DFT results

crystal  functional  remark  result
tetragonal AgIn5Se8(001)/cubic SrZrO3(100) interface  r2SCAN+rVV10 with HSE06 band edges  -  valence band offset E_v(film) − E_v(substrate) -0.255 eV; conduction band offset E_c(film) − E_c(substrate) -3.92 eV
Pbcn CaNb2O6(100) on I-42d MgSiAs2(100)  r2SCAN+rVV10 with HSE06 band edges  -  valence band offset E_v(film) − E_v(substrate) -4.30 eV; conduction band offset E_c(film) − E_c(substrate) -0.77 eV
P-3m1 Cs2PtC2(10-10) on Pca21 ZrO2(210)  r2SCAN+rVV10 with HSE06 band edges  -  valence band offset E_v(film) − E_v(substrate) 2.83 eV; conduction band offset E_c(film) − E_c(substrate) -1.16 eV
cubic Si(100)/orthorhombic BiInO3(110) interface  r2SCAN+rVV10 with HSE06 band edges  -  valence band offset E_v(film) − E_v(substrate) 1.49 eV
monoclinic XeF4(100)/tetragonal MgF2(101) interface  r2SCAN+rVV10 with HSE06 band edges  -  valence band offset E_v(film) − E_v(substrate) 0.616 eV; conduction band offset E_c(film) − E_c(substrate) -4.37 eV
Immm K2PtS2(001) on Fm-3m SnTe(100)  r2SCAN+rVV10 with HSE06 band edges  -  valence band offset E_v(film) − E_v(substrate) -0.119 eV; conduction band offset E_c(film) − E_c(substrate) 2.03 eV
tetragonal Sm2O2Te(101)/trigonal La2O3(01-11) interface  r2SCAN+rVV10 with HSE06 band edges  4f levels left out  valence band offset E_v(film) − E_v(substrate) 2.45 eV; conduction band offset E_c(film) − E_c(substrate) -0.802 eV
rhombohedral MgAl2Se4(0001)/monoclinic Y2Si2O7(110) interface  r2SCAN+rVV10 with HSE06 band edges  -  valence band offset E_v(film) − E_v(substrate) 2.22 eV; conduction band offset E_c(film) − E_c(substrate) -2.44 eV
Cmcm BaPdS2(010) on P-4m2 AlInP2(100) [zincblende (110)]  r2SCAN+rVV10 with HSE06 band edges  -  valence band offset E_v(film) − E_v(substrate) -0.525 eV; conduction band offset E_c(film) − E_c(substrate) -1.51 eV
trigonal HfS2(0001)/monoclinic AlNbO4(001) interface  r2SCAN+rVV10 with HSE06 band edges  -  valence band offset E_v(film) − E_v(substrate) 1.40 eV; conduction band offset E_c(film) − E_c(substrate) -1.86 eV
orthorhombic Rh2O3(100)/rhombohedral Fe2O3(01-12) interface  r2SCAN+rVV10 with HSE06 band edges  -  valence band offset E_v(film) − E_v(substrate) 0.45 eV; conduction band offset E_c(film) − E_c(substrate) -0.43 eV
orthorhombic CaMnO3(010)/tetragonal SmSF(001) interface  r2SCAN+rVV10 with HSE06 band edges  4f levels left out  valence band offset E_v(film) − E_v(substrate) -1.99 eV; conduction band offset E_c(film) − E_c(substrate) -2.11 eV
rock-salt NaH(100)/cubic MgSe(100) interface  r2SCAN+rVV10 with HSE06 band edges  -  valence band offset E_v(film) − E_v(substrate) -2.35 eV; conduction band offset E_c(film) − E_c(substrate) 0.00889 eV
C2/m HgCdO2(010) on P63/mmc MoTe2(0001)  r2SCAN+rVV10 with HSE06 band edges  -  valence band offset E_v(film) − E_v(substrate) -0.574 eV; conduction band offset E_c(film) − E_c(substrate) 0.0681 eV
rhombohedral NdAlO3(11-20)/cubic TiNiSn(110) interface  r2SCAN+rVV10 with HSE06 band edges  4f levels left out  valence band offset E_v(film) − E_v(substrate) -3.75 eV; conduction band offset E_c(film) − E_c(substrate) 1.33 eV
hexagonal AlN(10-10)/rhombohedral Al2O3(01-12) interface  r2SCAN+rVV10 with HSE06 band edges  -  valence band offset E_v(film) − E_v(substrate) 1.44 eV; conduction band offset E_c(film) − E_c(substrate) -1.11 eV
Cmc21 Si2N2O(110) on I4/mmm Ba2ZrO4(110)  r2SCAN+rVV10 with HSE06 band edges  -  valence band offset E_v(film) − E_v(substrate) 0.373 eV; conduction band offset E_c(film) − E_c(substrate) 2.41 eV
cubic GaP(110)/rhombohedral CsICl2(01-12) interface  r2SCAN+rVV10 with HSE06 band edges  -  valence band offset E_v(film) − E_v(substrate) 0.77 eV; conduction band offset E_c(film) − E_c(substrate) -0.22 eV
P-1 Mg2V2O7(001) on C2/m Lu2Si2O7(110)  r2SCAN+rVV10 with HSE06 band edges  -  valence band offset E_v(film) − E_v(substrate) 0.24 eV; conduction band offset E_c(film) − E_c(substrate) -2.26 eV
orthorhombic RbO(001)/tetragonal AlGaAs2(100) [zincblende (110)] interface  r2SCAN+rVV10 with HSE06 band edges  -  valence band offset E_v(film) − E_v(substrate) 0.26 eV; conduction band offset E_c(film) − E_c(substrate) 2.01 eV
cubic ScPdSb(100)/cubic Si(100) interface, fit 2  r2SCAN+rVV10 with HSE06 band edges  -  valence band offset E_v(film) − E_v(substrate) 0.592 eV; conduction band offset E_c(film) − E_c(substrate) -0.124 eV
cubic RbF(100)/rhombohedral RbNdS2(10-11) interface  r2SCAN+rVV10 with HSE06 band edges  4f levels left out  valence band offset E_v(film) − E_v(substrate) -2.35 eV; conduction band offset E_c(film) − E_c(substrate) 2.31 eV
tetragonal AuI(001)/cubic GaAs(110) interface  r2SCAN+rVV10 with HSE06 band edges  -  valence band offset E_v(film) − E_v(substrate) -0.06 eV; conduction band offset E_c(film) − E_c(substrate) 0.74 eV
F-43m CdTe(110) on Fm-3m CeO2(110)  r2SCAN+rVV10 with HSE06 band edges  -  valence band offset E_v(film) − E_v(substrate) 2.51 eV; conduction band offset E_c(film) − E_c(substrate) 0.32 eV